Simulation summary

## BaZn₂Si₂O₇ (Cmcm)
r²SCAN results
cell volume: 674.8 Å³
number of atoms in the cell: 48
volume per atom: 14.06 Å³

## Sr₂LaIn (Fm3̄m)
PET-MAD-S 1.6 (machine-learned potential) results
unit cell volume (16 atoms): 579.3 Å³

## Ga₂AlAs₃ (Cc)
HSE06 results
cell volume V (24 atoms): 550.7 Å³
volume per atom: 22.94 Å³

## barium nickel tantalate (P3̄m1)
BLYP results
volume of the conventional unit cell (Z = 1): 215.5 Å³

## rhombohedral BaTiO3 (R3m)
r²SCAN results
unit cell volume (hexagonal axes): 195.4 Å³
number of formula units Z: 3

## Tb2NiB10 (Pbam)
GGA-PBE results
conventional cell volume: 255.6 Å³
number of formula units Z: 2

## ordered Ga₀.₅Al₀.₅P (P3m1)
LDA results
unit cell volume (4 atoms): 79.62 Å³
volume per atom: 19.91 Å³

## InGaAl₂P₄ (P4̄m2)
PET-MAD-S 1.6 (machine-learned potential) results
volume of the conventional unit cell: 173.3 Å³
number of atoms in the cell: 8

## WRe4Al (F-43m)
GGA-PBEsol results
unit cell volume: 374.5 Å³
number of formula units Z: 4

## CaAl₂Si₂ (P3̄m1)
r²SCAN+rVV10 results
volume of the unit cell (Z = 1): 104.6 Å³

## Li₆UTi₂N₆ (P3̄1m)
r²SCAN results
unit cell volume: 145.2 Å³
number of atoms in the cell: 15

## CaIr2Al7 (I4/mmm)
PET-OMat-S (machine-learned potential) results
volume of the unit cell: 364.6 Å³
number of formula units Z: 2
volume per atom: 18.23 Å³

## SiNCl (Pca21)
HSE06 results
volume of the unit cell (Z = 4): 232.3 Å³
volume per atom: 19.36 Å³

## B-ditantalum pentoxide
GGA-PBE results
unit cell volume: 346.9 Å³
number of atoms in the cell: 28

## Ca2Fe2O5 (Fmmm)
r²SCAN+U results
cell volume: 902.2 Å³
number of formula units Z: 8

## IrCuAl2 (Cmme)
r²SCAN+SOC results
unit cell volume (Z = 4): 212.5 Å³
volume per atom: 13.28 Å³

## Rb₂CrSnCl₆ (I4/mmm)
r²SCAN+U+rVV10 results
conventional cell volume (Z = 2): 573.6 Å³
volume per atom: 28.68 Å³

## RuCuAl (F-43m)
r²SCAN results
volume of the unit cell (Z = 4): 190.1 Å³
volume per atom: 15.84 Å³

## CaV2O4 (Fd-3m)
r²SCAN results
conventional cell volume (56 atoms): 671.4 Å³

## SrMgPt₆O₈ (Pm3̄)
LDA results
unit cell volume (16 atoms): 186.5 Å³

## Cd₃BiI₃ (Pm)
BEEF-vdW results
unit cell volume: 321.3 Å³
number of atoms in the cell: 7
volume per atom: 45.90 Å³

## Ta₃NbN₄O₄ (P1)
r²SCAN results
cell volume V (12 atoms): 162.1 Å³

## L21 CrNi₂Al
GGA-PBEsol results
cell volume (16 atoms): 186.9 Å³

## CsHSe (P4/nmm)
r²SCAN results
cell volume: 177.8 Å³
number of atoms in the cell: 6
volume per atom: 29.63 Å³